## CaBaGe4O10 (P1, No. 1)
rigid-ion Morse (force field) results
remark: doubtful
Debye temperature derived from elastic moduli: 411.2 K

## intermetallic AgNiGaAl (P4mm, No. 99)
DFT-HSE06 results
Debye temperature derived from elastic moduli: 316.9 K

## calcium bismuth chloride Ca2BiCl (R-3m, No. 166)
optB88-vdW results
Debye temperature derived from elastic moduli: 177.1 K

## Lu3YC2F4 (Cm, No. 8)
DFT-PBEsol results
Debye temperature derived from elastic moduli: 223.1 K

## intermetallic CdAu2Al (P4/mmm, No. 123)
DFT-HSE06 results
Debye temperature derived from elastic moduli: 156.4 K

## InMgBr2Cl (P4/mmm, No. 123)
DFT-PBEsol results
Debye temperature derived from elastic moduli: 229.0 K

## K5AgO2Po (P4/mmm)
WC results
Debye temperature derived from elastic moduli: 198.9 K

## intermetallic NaBeBi (P6_3/mmc, No. 194)
DFT-PBEsol results
Debye temperature derived from elastic moduli: 229.1 K

## intermetallic Rh2CuSn (P4/mmm, No. 123)
DFT-PBEsol results
Debye temperature derived from elastic moduli: 333.2 K

## manganese tungsten boride MnW3B8 (Fmmm, No. 69)
MACE-MPA-0 (machine-learned potential) results
remark: not the ground state
Debye temperature derived from elastic moduli: 590.0 K

## intermetallic La3Pd4Hg4 (Immm, No. 71)
DFT-r2SCAN results
Debye temperature derived from elastic moduli: 150.4 K

## lanthanum platinum gallium silicide LaPtGaSi (Cmcm, No. 63)
DFT-PBEsol results
Debye temperature derived from elastic moduli: 306.0 K

## Al6NP3As2 (Pm, No. 6)
MACE-MPA-0+D3(BJ) (machine-learned potential) results
Debye temperature derived from elastic moduli: 433.5 K

## intermetallic Ba6Au2Al (Fmmm, No. 69)
DFT-PBEsol results
Debye temperature derived from elastic moduli: 127.5 K